Calculations on amorphous In53Sn32Al15 oxide with DFT (r2SCAN) (remark: a learned potential made the glass) yield a dielectric constant κ (static) of 14.409.
With DFT (r2SCAN), we obtain for a-Ge25Te75 (remark: a learned potential made the glass) a dielectric constant κ (static) of 34.051.
With DFT (r2SCAN), we obtain for amorphous 69TiO2–21GeO2–10HfO2 (mol%) (remark: a learned potential made the glass) a dielectric constant κ (static) of 20.689.
Calculations on amorphous 63.6Ta2O5–23.4Al2O3–13.1ZrO2 (mol%) with DFT (r2SCAN) (remark: a learned potential made the glass) yield a dielectric constant κ (static) of 14.668.
With DFT (r2SCAN), we obtain for amorphous 78.4SiO2–13.6Al2O3–8CaO (mol%) (remark: a learned potential made the glass) a dielectric constant κ (static) of 5.20.
With DFT (r2SCAN), we obtain for a-Ge24As14Sb6Te56 (remark: a learned potential made the glass) a dielectric constant κ (static) of 23.439.
With DFT (r2SCAN), we obtain for amorphous 66SnO2–34ZnO (mol%) (remark: a learned potential made the glass) a dielectric constant κ (static) of 14.705.
Calculations on a-Si0.67Al0.33O0.88N0.637 with DFT (r2SCAN) (remark: a learned potential made the glass) yield a dielectric constant κ (static) of 7.33.
Calculations on amorphous 52.5SiO2–25Al2O3–22.5ZrO2 (mol%) with DFT (r2SCAN) (remark: a learned potential made the glass) yield a dielectric constant κ (static) of 6.962.